HSE06 hybrid DFT run on Al2InB2N5 (Imm2), -1.5% uniaxial deformation along [001] finished: computed smallest direct gap = 3.559 eV, energy relative to the unstrained cell = 2.294 meV/atom, uniaxial stress, positive in tension = -5.293 GPa
DFT (PBEsol) run on RhV (Cmmm) finished: formation energy = -0.40 eV per atom
r2SCAN, with independent particles run on InHfPt2 (Fm-3m) finished: film's extinction coefficient k at 365 nm = 1.87, film's refractive index n at 365 nm = 3.07
r2SCAN+rVV10 shifted to the HSE06 gap run on C10H8Cl4N2Zn (P-1) finished: refractive index at long wavelengths = 1.77, electronic permittivity = 3.15, refractive index at 589 nm = 1.81, birefringence at long wavelengths = 0.274, birefringence at 589 nm = 0.303, Abbe number = 26